Calculated properties

F6 O4 Pb1 Zr3 (Fm3̄m), conduction electrons by HSE06+SOC → maximum S²σ/τ at room temperature 15 ×10¹⁰ W/(m K² s), maximum S²σ/τ at 600 K 22 ×10¹⁰ W/(m K² s), maximum S²σ/τ at 900 K 23 ×10¹⁰ W/(m K² s)
TaO₂ (tantalum dioxide) (I4₁/a), free holes by r2SCAN+SOC (remark: The undoped crystal's own electrons and holes change the coefficient by 10 μV/K or more up to 10¹⁹ per cm³ at 600 K and up to 10²⁰ at 900 K, and the second set's often at heavier doping and lower temperature too. Those values, of which some even have their sign reversed, hang on the gap, and on giving electrons and holes the same relaxation time. r2SCAN usually makes a gap too narrow. HSE06 gives these bands a gap of 1.32 eV; The holes are so heavy that they may hop rather than move in bands, which the calculation assumes) → maximum S²σ/τ at room temperature 6.9 ×10¹⁰ W/(m K² s), maximum S²σ/τ at 600 K 15 ×10¹⁰ W/(m K² s), maximum S²σ/τ at 900 K 19 ×10¹⁰ W/(m K² s)
CsAlH₄ (cesium alanate) (Pnma), free holes by r2SCAN+SOC (remark: The holes are so heavy that they may hop rather than move in bands, which the calculation assumes) → maximum S²σ/τ at room temperature 16 ×10¹⁰ W/(m K² s), maximum S²σ/τ at 900 K 17 ×10¹⁰ W/(m K² s)
Lu2Ge2O7 (P41212), electrons by HSE06+SOC → maximum S²σ/τ at room temperature 2.6 ×10¹⁰ W/(m K² s), maximum S²σ/τ at 600 K 7.4 ×10¹⁰ W/(m K² s), maximum S²σ/τ at 900 K 14 ×10¹⁰ W/(m K² s)
Rh1 Te1 Y1 (F4̄3m), free holes by HSE06+SOC → maximum S²σ/τ at room temperature 4.3 ×10¹⁰ W/(m K² s), maximum S²σ/τ at 600 K 16 ×10¹⁰ W/(m K² s), maximum S²σ/τ at 900 K 34 ×10¹⁰ W/(m K² s)
Bi1 Co2 Ga1 Nb2 (I4̄2d), free holes by HSE06+SOC → maximum S²σ/τ at room temperature 22 ×10¹⁰ W/(m K² s), maximum S²σ/τ at 600 K 45 ×10¹⁰ W/(m K² s), maximum S²σ/τ at 900 K 53 ×10¹⁰ W/(m K² s)
Al2 Ca1 F2 O8 Sr5 (Fmm2), conduction electrons by r2SCAN+SOC → maximum S²σ/τ at room temperature 7.1 ×10¹⁰ W/(m K² s), maximum S²σ/τ at 600 K 15 ×10¹⁰ W/(m K² s), maximum S²σ/τ at 900 K 20 ×10¹⁰ W/(m K² s)
Ba2 Bi1 Ca2 S1 Sb1 (I4mm), conduction electrons by r2SCAN+SOC (remark: The undoped crystal's own electrons and holes change the coefficient by 10 μV/K or more up to 10¹⁸ per cm³ at 600 K and up to 10¹⁹ at 900 K, and the second set's often at heavier doping and lower temperature too. Those values hang on the gap, and on giving electrons and holes the same relaxation time. r2SCAN usually makes a gap too narrow. HSE06 gives these bands a gap of 0.56 eV) → peak τ-scaled power factor σS²/τ at 900 K under the constraint abs(S) ≥ 100 μV K⁻¹ 13 ×10¹⁰ W/(m K² s)